Calculated properties

We ran r2SCAN meta-GGA on Tb<sub>2</sub>Mo<sub>3</sub>Si<sub>4</sub> (space group P2<sub>1</sub>/c) and found that its C46 is 3.1 GPa.
We ran r2SCAN meta-GGA on Mg4Au3Zn (space group P4/mmm) and found that its ρ × λ (worst axis) is 10.5 ×10⁻¹⁶ Ω m².
When BaLa<sub>2</sub>Ge<sub>2</sub>S<sub>8</sub> (space group Cc) is calculated with r²SCAN and r²SCAN+rVV10 (remark: signs depend on the cell's orientation), the electronic contribution to the Pockels coefficient r<sub>11</sub> is 1.16 pm/V, the electronic contribution to the Pockels coefficient r<sub>31</sub> is 0.06 pm/V, the electronic contribution to the Pockels coefficient r<sub>13</sub> is -0.31 pm/V, the electronic contribution to the Pockels coefficient r<sub>33</sub> is -0.21 pm/V, the electronic contribution to the Pockels coefficient r<sub>21</sub> is 0.35 pm/V and the electronic contribution to the Pockels coefficient r<sub>62</sub> is 0.36 pm/V.
When FrIO<sub>3</sub> (space group R3m) is calculated with r2SCAN meta-GGA, the theoretical minimum direct energy gap is 3.61 eV, the theoretical E<sub>g</sub>^SOC is 3.38 eV and the theoretical minimum vertical band gap in the presence of SOC is 3.38 eV.
When CrWMn2O8 (space group C2/m) (2 + 2 superlattice) is calculated with r2SCAN meta-GGA, the density ρ is 5.001 g/cm^3, the average nearest-neighbour interatomic distance is 1.772 angstrom, the lattice constant a is 8.440 angstrom, the lattice constant b is 5.716 angstrom, the length of lattice vector c is 13.04 angstrom and the conventional-cell β is 90.01 deg.
When CaTi<sub>2</sub>Ir<sub>2</sub> (space group I4/mmm) (P = 5 GPa) is calculated with HSE06 hybrid DFT, the lowest optical-branch frequency at the BZ center (negative for an imaginary mode) is 114.3 1/cm.
When the (110) surface of Ba4P2O (space group Cmce) (ending in half a plane of O over P) is calculated with r²SCAN+rVV10, the isotropic surface stress f (tensile positive) is 0.1 N/m.
We ran HSE06 hybrid DFT on Cl substituting for Te in Cu2ZnGeTe4 (space group I-4) (1 in 16) (remark: doubtful: it includes the strain energy of another functional's geometry) and found that its substitution energy is 0.24 eV.
We ran HSE06 hybrid DFT on MgCoCl<sub>4</sub> (space group P2/m) and found that its theoretical band-gap energy is 4.34 eV.
When La2FeAuC (space group P4/mmm) is calculated with r2SCAN meta-GGA, the modulus of rigidity (G) is 39.1 GPa, the tensile modulus is 102 GPa, the Poisson's ratio σ is 0.30, the density ρ is 8.31 g/cm^3, the hydrostatic bulk modulus is 86.3 GPa and the universal elastic anisotropy (A<sub>U</sub>) is 1.3.
When Ca2CuO2F2 (space group I4/mmm) is calculated with r²SCAN+U, the average volume per atom is 12.4 Å^3/atom.
When RuPt<sub>2</sub>Zn (space group P4/mmm) is calculated with PET-MAD-S 1.6 (machine-learned potential), the average volume per atom is 14.5 Å^3/atom.
We ran r2SCAN meta-GGA on BaNd<sub>2</sub>CuO<sub>5</sub> (space group P4/mbm) and found that its incompressibility is 134 GPa.
When YSc<sub>4</sub>S<sub>4</sub> (space group C2/m) is calculated with r2SCAN meta-GGA, the incompressibility is 88 GPa.
We ran optB88-vdW on W incorporated on the In sublattice in Nb<sub>3</sub>In (space group Pm-3n) (1 out of 8) and found that its near-Fermi-level density of states (DOS, window half-width ≈ 0.4 eV) is 1.175 states/eV per atom.
We ran SevenNet-0+D3(BJ) (machine-learned potential) on CsRbAgSb (space group P21/m) (remark: doubtful: it relaxed to a cell whose proportions differ from the given one's by over 8%) and found that its incompressibility is 16 GPa.